First-principles data

When C14 ScOs2 is calculated with r2SCAN+D3, the site-resolved spin magnetic moment of Os is 0.00 Bohr magnetons.